First-principles data

C₄H₆AuF₆N₂P (space group Pa3̄) was studied in SevenNet-l3i5+D3(BJ) (machine-learned potential), where its volume of the unit cell equals 954.1 Å³ and its number of formula units Z equals 4. GaO₃Sb (space group R3m) was studied in MACE-MPA-0 (machine-learned potential), where its volume of the unit cell (hexagonal axes) equals 200.3 Å³ and its number of atoms in the cell equals 15. Within DFT (r2SCAN), As₃Ho₄Si₂ (space group P3̄m1) is found to have a unit cell volume of 199.9 Å³ and a number of formula units Z of 1. Within DFT (PBEsol), As₃BGa₂ (space group P3m1) is found to have a conventional cell volume (6 atoms) of 117.6 Å³.